DFT results

- NbIr3In2 (P4/mmm): r2SCAN Re(ε) at 633 nm 0.73, imaginary part of the dielectric function at 633 nm 18
- LaY2ScSe4 (P2/m): r2SCAN Re(ε) at 633 nm -3.2, imaginary part of the dielectric function at 633 nm 2.9